{"compound": "La2YPd4Ge3", "space_group": "P-4m2", "method": "DFT-r2SCAN", "states at the Fermi level per eV per atom of its element (La 5d)": 1.01, "states at the Fermi level per eV per atom of its element (La 4f)": 0.13, "states at the Fermi level per eV per atom of its element (Y 4d)": 0.81, "states at the Fermi level per eV per atom of its element (Pd 4d)": 0.36, "states at the Fermi level per eV per atom of its element (Ge 4s)": 0.040, "states at the Fermi level per eV per atom of its element (Ge 4p)": 0.71}
{"compound": "Sc3CoCu", "space_group": "Fmmm", "method": "DFT-r2SCAN", "states at the Fermi level per eV per atom of its element (Sc 3d)": 0.68, "states at the Fermi level per eV per atom of its element (Co 3d)": 0.29, "states at the Fermi level per eV per atom of its element (Cu 3d)": 0.098}
{"compound": "Ta5GaB2", "space_group": "I4/mcm", "method": "DFT-r2SCAN", "states at the Fermi level per eV per atom of its element (Ta 5d)": 0.55, "states at the Fermi level per eV per atom of its element (Ga 4s)": 0.011, "states at the Fermi level per eV per atom of its element (Ga 4p)": 0.088, "states at the Fermi level per eV per atom of its element (B 2p)": 0.094}
{"compound": "RhPt9In2", "space_group": "P4/mmm", "method": "DFT-r2SCAN", "states at the Fermi level per eV per atom of its element (Rh 4d)": 1.49, "states at the Fermi level per eV per atom of its element (Pt 5d)": 0.91, "states at the Fermi level per eV per atom of its element (In 5s)": 0.078, "states at the Fermi level per eV per atom of its element (In 5p)": 0.12}
{"compound": "Sr5Mg4In4", "space_group": "I4/m", "method": "DFT-r2SCAN", "states at the Fermi level per eV per atom of its element (Sr 4d)": 0.58, "states at the Fermi level per eV per atom of its element (In 5s)": 0.017, "states at the Fermi level per eV per atom of its element (In 5p)": 1.20}
{"compound": "Hf2Ti4C3P3", "space_group": "C2/c", "method": "DFT-r2SCAN", "states at the Fermi level per eV per atom of its element (Hf 5d)": 0.62, "states at the Fermi level per eV per atom of its element (Ti 3d)": 1.02, "states at the Fermi level per eV per atom of its element (C 2p)": 0.097, "states at the Fermi level per eV per atom of its element (P 3p)": 0.22}
{"compound": "Ca3Y2Mg4", "space_group": "P-3m1", "method": "DFT-r2SCAN", "states at the Fermi level per eV per atom of its element (Ca 3d)": 0.73, "states at the Fermi level per eV per atom of its element (Y 4d)": 1.66}
{"compound": "LaAgSb", "space_group": "P6_3/mmc", "method": "r2SCAN+rVV10", "states at the Fermi level per eV per atom of its element (La 5d)": 0.17, "states at the Fermi level per eV per atom of its element (La 4f)": 0.014, "states at the Fermi level per eV per atom of its element (Ag 4d)": 0.011, "states at the Fermi level per eV per atom of its element (Sb 5s)": 0.002, "states at the Fermi level per eV per atom of its element (Sb 5p)": 0.024}
{"compound": "DyNiGe2", "space_group": "Cmcm", "method": "DFT-r2SCAN", "states at the Fermi level per eV per atom of its element (Dy 5d)": 0.45, "states at the Fermi level per eV per atom of its element (Ni 3d)": 0.45, "states at the Fermi level per eV per atom of its element (Ge 4s)": 0.055, "states at the Fermi level per eV per atom of its element (Ge 4p)": 0.22}
{"compound": "Sr4Cu3Zn", "space_group": "Pmm2", "method": "DFT-r2SCAN", "states at the Fermi level per eV per atom of its element (Sr 4d)": 0.69, "states at the Fermi level per eV per atom of its element (Cu 3d)": 0.058, "states at the Fermi level per eV per atom of its element (Zn 3d)": 0.007}
{"compound": "YMn6Co6", "space_group": "Immm", "method": "DFT-r2SCAN", "states at the Fermi level per eV per atom of its element (Y 4d)": 0.64, "states at the Fermi level per eV per atom of its element (Mn 3d)": 0.44, "states at the Fermi level per eV per atom of its element (Co 3d)": 0.63}
{"compound": "YAg3Pd4O12", "space_group": "Im-3", "method": "DFT-r2SCAN", "states at the Fermi level per eV per atom of its element (Ag 4d)": 0.49, "states at the Fermi level per eV per atom of its element (Y 4d)": 0.080, "states at the Fermi level per eV per atom of its element (Pd 4d)": 0.77, "states at the Fermi level per eV per atom of its element (O 2p)": 0.33}
{"compound": "CuSn4", "space_group": "I4/mmm", "method": "DFT-r2SCAN", "states at the Fermi level per eV per atom of its element (Cu 3d)": 0.15, "states at the Fermi level per eV per atom of its element (Sn 5s)": 0.10, "states at the Fermi level per eV per atom of its element (Sn 5p)": 0.44}
{"compound": "BaMgBi3", "space_group": "Pbcm", "method": "r2SCAN+rVV10", "states at the Fermi level per eV per atom of its element (Ba 5d)": 0.40, "states at the Fermi level per eV per atom of its element (Bi 6s)": 0.012, "states at the Fermi level per eV per atom of its element (Bi 6p)": 0.40}
{"compound": "Pd4Cu3As2", "space_group": "P-3m1", "method": "DFT-r2SCAN", "states at the Fermi level per eV per atom of its element (Pd 4d)": 0.25, "states at the Fermi level per eV per atom of its element (Cu 3d)": 0.11, "states at the Fermi level per eV per atom of its element (As 4s)": 0.049, "states at the Fermi level per eV per atom of its element (As 4p)": 0.41}
{"compound": "Ba2Pt4SnBi3", "space_group": "P-4m2", "method": "r2SCAN+rVV10", "states at the Fermi level per eV per atom of its element (Ba 5d)": 0.53, "states at the Fermi level per eV per atom of its element (Pt 5d)": 0.39, "states at the Fermi level per eV per atom of its element (Sn 5s)": 0.12, "states at the Fermi level per eV per atom of its element (Sn 5p)": 0.49, "states at the Fermi level per eV per atom of its element (Bi 6s)": 0.067, "states at the Fermi level per eV per atom of its element (Bi 6p)": 0.53}
{"compound": "Hf2ZrSi", "space_group": "Cmcm", "method": "DFT-r2SCAN", "states at the Fermi level per eV per atom of its element (Hf 5d)": 0.80, "states at the Fermi level per eV per atom of its element (Zr 4d)": 0.84, "states at the Fermi level per eV per atom of its element (Si 3p)": 0.14}
{"compound": "Ti2V3Ru", "space_group": "R-3m", "method": "DFT-r2SCAN", "states at the Fermi level per eV per atom of its element (Ti 3d)": 0.63, "states at the Fermi level per eV per atom of its element (V 3d)": 0.52, "states at the Fermi level per eV per atom of its element (Ru 4d)": 0.14}
{"compound": "BaPdAg2", "space_group": "Cmcm", "method": "DFT-r2SCAN", "states at the Fermi level per eV per atom of its element (Ba 5d)": 0.51, "states at the Fermi level per eV per atom of its element (Pd 4d)": 0.17, "states at the Fermi level per eV per atom of its element (Ag 4d)": 0.031}
{"compound": "La2NiGe3", "space_group": "P6/mmm", "method": "DFT-r2SCAN", "states at the Fermi level per eV per atom of its element (La 5d)": 0.67, "states at the Fermi level per eV per atom of its element (La 4f)": 0.062, "states at the Fermi level per eV per atom of its element (Ni 3d)": 0.41, "states at the Fermi level per eV per atom of its element (Ge 4s)": 0.006, "states at the Fermi level per eV per atom of its element (Ge 4p)": 0.14}
{"compound": "Ti2NbMo", "space_group": "C2/m", "method": "DFT-r2SCAN", "states at the Fermi level per eV per atom of its element (Ti 3d)": 1.28, "states at the Fermi level per eV per atom of its element (Nb 4d)": 0.79, "states at the Fermi level per eV per atom of its element (Mo 4d)": 0.93}
{"compound": "YInGaSn", "space_group": "Pmmm", "method": "DFT-r2SCAN", "states at the Fermi level per eV per atom of its element (Y 4d)": 0.46, "states at the Fermi level per eV per atom of its element (In 5s)": 0.069, "states at the Fermi level per eV per atom of its element (In 5p)": 0.26, "states at the Fermi level per eV per atom of its element (Ga 4s)": 0.10, "states at the Fermi level per eV per atom of its element (Ga 4p)": 0.24, "states at the Fermi level per eV per atom of its element (Sn 5s)": 0.066}
{"compound": "Y3Ir3Si", "space_group": "C2/m", "method": "DFT-r2SCAN", "states at the Fermi level per eV per atom of its element (Y 4d)": 0.41, "states at the Fermi level per eV per atom of its element (Ir 5d)": 0.30, "states at the Fermi level per eV per atom of its element (Si 3p)": 0.31}
{"compound": "La6Au2N", "space_group": "P2_1/c", "method": "DFT-r2SCAN", "states at the Fermi level per eV per atom of its element (La 5d)": 0.94, "states at the Fermi level per eV per atom of its element (La 4f)": 0.095, "states at the Fermi level per eV per atom of its element (Au 5d)": 0.065, "states at the Fermi level per eV per atom of its element (N 2p)": 0.093}
{"compound": "Ca3Ag7Ge4", "space_group": "Imm2", "method": "DFT-r2SCAN", "states at the Fermi level per eV per atom of its element (Ca 3d)": 0.28, "states at the Fermi level per eV per atom of its element (Ag 4d)": 0.048, "states at the Fermi level per eV per atom of its element (Ge 4s)": 0.035, "states at the Fermi level per eV per atom of its element (Ge 4p)": 0.38}
{"compound": "Rb2BaZn3F12", "space_group": "R-3m", "method": "DFT-r2SCAN", "states at the Fermi level per eV per atom of its element (Ba 5d)": 0.007, "states at the Fermi level per eV per atom of its element (Zn 3d)": 0.37, "states at the Fermi level per eV per atom of its element (F 2p)": 0.22}
{"compound": "Ir5Pt", "space_group": "P4/mmm", "method": "DFT-r2SCAN", "states at the Fermi level per eV per atom of its element (Ir 5d)": 0.98, "states at the Fermi level per eV per atom of its element (Pt 5d)": 0.95}
{"compound": "HfZrGe2Sb2", "space_group": "P4mm", "method": "DFT-r2SCAN", "states at the Fermi level per eV per atom of its element (Hf 5d)": 0.48, "states at the Fermi level per eV per atom of its element (Zr 4d)": 0.54, "states at the Fermi level per eV per atom of its element (Ge 4s)": 0.018, "states at the Fermi level per eV per atom of its element (Ge 4p)": 0.15, "states at the Fermi level per eV per atom of its element (Sb 5s)": 0.012, "states at the Fermi level per eV per atom of its element (Sb 5p)": 0.23}
{"compound": "Nb2Cr4Ga3C3", "space_group": "C2/c", "method": "DFT-r2SCAN", "states at the Fermi level per eV per atom of its element (Nb 4d)": 0.89, "states at the Fermi level per eV per atom of its element (Cr 3d)": 1.17, "states at the Fermi level per eV per atom of its element (Ga 4s)": 0.019, "states at the Fermi level per eV per atom of its element (Ga 4p)": 0.15, "states at the Fermi level per eV per atom of its element (C 2p)": 0.076}
{"compound": "Sc2Ta4Al3C3", "space_group": "C2/c", "method": "DFT-r2SCAN", "states at the Fermi level per eV per atom of its element (Sc 3d)": 0.94, "states at the Fermi level per eV per atom of its element (Ta 5d)": 0.79, "states at the Fermi level per eV per atom of its element (Al 3p)": 0.24, "states at the Fermi level per eV per atom of its element (C 2p)": 0.10}
{"compound": "MoFe5", "space_group": "F-43m", "method": "DFT-r2SCAN", "states at the Fermi level per eV per atom of its element (Mo 4d)": 1.37, "states at the Fermi level per eV per atom of its element (Fe 3d)": 0.90}
{"compound": "CaAuZnAl2", "space_group": "Imm2", "method": "DFT-r2SCAN", "states at the Fermi level per eV per atom of its element (Ca 3d)": 0.40, "states at the Fermi level per eV per atom of its element (Au 5d)": 0.077, "states at the Fermi level per eV per atom of its element (Zn 3d)": 0.013, "states at the Fermi level per eV per atom of its element (Al 3p)": 0.48}